{"compound": "GaAgLaCa", "space_group": "F-43m, No. 216", "method": "HSE06", "density of states within about 0.2 eV of the Fermi level [states/eV per atom]": 0.515, "mean Fermi velocity [10⁵ m/s]": 5.282, "shear modulus (Hill average) [GPa]": 23.97, "Young's modulus (Hill average) [GPa]": 61.60, "elastic constant C11 [GPa]": 67.79, "elastic constant C12 [GPa]": 37.75}